First-principles data

[r²SCAN with spin-orbit coupling] Pb₆Te₅ (lead telluride) [C2/m, #12]: band gap by r2SCAN with spin-orbit coupling = 0.00 eV